Calculated properties

DFT (r2SCAN) gives RuSmAsO in P4/nmm a Sm 5d PDOS at EF (states/eV/Sm atom) of 0.058, a Ru 4d PDOS at EF (states/eV/Ru atom) of 0.68, an As 4s PDOS at EF (states/eV/As atom) of 0.002, an As 4p PDOS at EF (states/eV/As atom) of 0.11 and an O 2p PDOS at EF (states/eV/O atom) of 0.014. r2SCAN+rVV10 with HSE06 band edges predicts that a Ta substitutional on Ge in ordered GeSe0.75S0.25 in P-1 (site 2i at 0.24 0.62 0.62, in the growth that favours it most) has an E_form (EF at midgap) of 3.15 eV. DD-RSH-CAM gives a Li substitutional on Zn in LiNbO3-type ZnGeO3 in R3c (remark: further charges may be stable) an E(-/+) - E_VBM of 1.26 eV and an E_CBM - E(-/+) of 3.70 eV. Boltzmann equation in r2SCAN+rVV10 predicts that Er2TeS2 in Immm has a fraction of the phonon thermal conductivity carried by interband tunneling at 300 K (r2SCAN BTE) of 1.92 %, a κL anisotropy (max/min) at 300 K from the r²SCAN phonon BTE of 1.93, a r2SCAN BTE phonon thermal conductivity κph in the direction of poorest heat conduction at 300 K of 2.65 W m-1 K-1, an average phonon linewidth-to-frequency ratio at 300 K from the Boltzmann transport equation with r2SCAN of 4.75 %, a κl,avg (300 K, phonon BTE, r2SCAN) of 4.18 W m-1 K-1 and an average lattice thermal conductivity at 300 K for a grain size of 20 nm (r2SCAN+rVV10) of 1.93 W m-1 K-1. r2SCAN+rVV10 predicts that Cd2YbSb2 in P-3m1 has a single-crystal elastic constant C11 of 83.2 GPa, a single-crystal elastic constant C12 of 40.2 GPa, a single-crystal elastic constant C13 of 30.2 GPa, a single-crystal elastic constant C33 of 76.5 GPa, a single-crystal elastic constant C44 of 18.8 GPa and a single-crystal elastic constant C14 of 2.6 GPa. DFT (r2SCAN) gives the (001) surface of Ge3ReO8 in Pmn21 (remark: perhaps lowered by a distortion) a surface energy σ of 1.28 J/m². DFT (r2SCAN) predicts that perovskite CrSrO3 has a shear elastic modulus of 114 GPa and a Young's modulus (Y) of 286 GPa. r2SCAN shifted to the HSE06 gap gives Ba2C4O4N4 in P-1 a RI at 589 nm (19° from the c axis) of 1.61, a real part of the refractive index at 589 nm with the electric field 52° off the a axis of 1.85 and a n (λ = 589 nm, E at 31° to b) of 1.98. r2SCAN+rVV10 predicts that C13H13AgN2O2S in P-1 has a single-crystal elastic constant C45 of -0.2 GPa, a single-crystal elastic constant C46 of -0.9 GPa and a single-crystal elastic constant C56 of 3.8 GPa. r2SCAN with HSE06 band edges gives a Zr substitutional on La in CuLaOS in P4/nmm an E(0/+) - E_VBM of 1.60 eV, an E_CBM - E(0/+) of 1.29 eV, an E(-/0) - E_VBM of 1.99 eV and an E_CBM - E(-/0) of 0.90 eV. r2SCAN + spin-orbit coupling gives electrons in ZnSrO2 in Pnma an absolute Seebeck coefficient S(T = 300 K) at doping level N = 1e+18 cm⁻³ of -356 μV K⁻¹, an absolute Seebeck coefficient S(T = 300 K) at doping level N = 1e+19 cm⁻³ of -171 μV K⁻¹ and an absolute Seebeck coefficient S(T = 300 K) at doping level N = 1e+20 cm⁻³ of -49 μV K⁻¹. DFT (r2SCAN) gives a (10-10) slab of Au5Rb in P6/mmm (outermost layer a half-occupied layer of RbAu, subsurface Au) a work function of 3.02 eV.